Q: What does DFT-HSE06 give for monoclinic Mg3O4Zn (C2/m, No. 12) (+1.6% biaxial strain in the (010) plane)?
A: The calculated smallest valence-to-conduction band gap at the same k-point is 5.316 eV.

Q: What does MACE-MPA-0 (machine-learned potential) give for tetragonal AlCu2Mo (P4mm, No. 99)?
A: The lowest zone-centre optic mode frequency (negative when imaginary) is 114.8 cm-1.

Task: estimate the r2SCAN+rVV10 result for monoclinic Ba2PPd (P2_1/m, No. 11).
Answer: dNN(Pd–P) 2.51 Å and dNN(Ba–Pd) 3.06 Å

Task: estimate the r2SCAN+rVV10 result for F-43m GaSb(110) on Pnma GeS(100).
Answer: ideal work of separation 0.28 J m⁻², minimum interfacial distance 3.38 Å and interface dipole potential -0.13 eV

Q: What does DFT-r2SCAN give for orthorhombic CaGa2O4 (Pna2_1, No. 33)?
A: The centre of the most intense infrared absorption band is 519 cm-1, the IIR of the strongest band is 356 km/mol, the total infrared absorption intensity is 3965 km/mol and the highest infrared-active longitudinal optical mode frequency is 792 cm-1.

Q: What does DFT-PBEsol give for cubic AlCu (Pm-3m, No. 221)?
A: The formation energy is -0.16 eV/atom.
In experiments on AlCu (C2/m), the formation enthalpy is -9.8 kcal/mol (298 K).

Task: estimate the PBEsol+SOC result for cubic CrIrTiZn (F-43m, No. 216).
Answer: magnetization M 0.73 Bohr magnetons per atom

Task: estimate the r2SCAN+rVV10 result for Tl3Bi3VS8 (R-3m).
Answer: abs(m_spin) on V (SOC) 1.47 μB and total spin magnetization with SOC 0.98 μB per formula unit

Q: What does DFT-r2SCAN give for monoclinic IrMg2Sn2 (C2/m, No. 12) (remark: elastically unstable)?
A: The ρ is 7.36 g/cm³.

Task: estimate the DFT-r2SCAN result for ScNiRhSn (F-43m).
Answer: R(450 nm) 45 %, R(550 nm) 45 %, R(633 nm) 43 % and R(650 nm) 43 %

Q: What does DFT-PBEsol give for tetragonal BeMg3Te4 (I-42m, No. 121) (remark: without LO-TO splitting)?
A: The ω_max(Γ) is 429 cm-1.

Q: What does DFT-r2SCAN give for Ni14AlSb (P4/mmm)?
A: The Ni 3d orbital occupancy per atom is 8.8, the barycentre of the filled part of the Ni 3d band referenced to the Fermi energy is -2.24 eV, the Al 3p orbital occupancy per atom is 2.5, the barycentre of the filled part of the Al 3p band referenced to the Fermi energy is -4.32 eV, the Sb 5s orbital occupancy per atom is 1.6 and the barycentre of the filled part of the Sb 5s band referenced to the Fermi energy is -11.23 eV.

Task: estimate the DFT-r2SCAN result for triclinic Gd3NbO7 (P-1, No. 2).
Answer: Gd RMS displacement per axis at 298 K 0.069 Å, Nb RMS displacement per axis at 298 K 0.065 Å and O RMS displacement per axis at 298 K 0.088 Å

Task: estimate the DFT-r2SCAN result for orthorhombic InNi6Zn5 (Immm, No. 71).
Answer: electronic DOS at the Fermi energy 0.30 per eV per atom

Task: estimate the DFT-r2SCAN result for Zr3PdZn8 (R3m) (remark: metallic, and in good metals electrons carry most of the heat).
Answer: ratio of bulk modulus to shear modulus 1.99, longitudinal speed of sound 5.05 km/s, shear sound velocity 2.77 km/s, average speed of sound 3.09 km/s, Debye temperature 366 K and κL,min 0.94 W m⁻¹ K⁻¹

Q: What does DFT-r2SCAN give for orthorhombic As2CaRh5 (Immm, No. 71)?
A: The principal component of the electric field gradient at the calcium site is 1.60 ×10²¹ V/m², the Ca-site field-gradient asymmetry parameter is 0.44, the magnitude of the Ca quadrupole coupling constant is 1.58 MHz, the highest ν_NQR(Ca) is 0.332 MHz, the principal component of the electric field gradient at the arsenic site is 10.2 ×10²¹ V/m² and the As-site field-gradient asymmetry parameter is 0.35.